Simulation summary

DFT (PBEsol) gives ZrTiSi2Se2 in P4mm a volume of the unit cell of 101.3 Å³ and a number of formula units Z of 1.